Computed values

At the r2SCAN meta-GGA level, NbO2(103) [I41/amd, no. 141] (top layer NbO, then O) shows a surface energy of 1.17 J/m².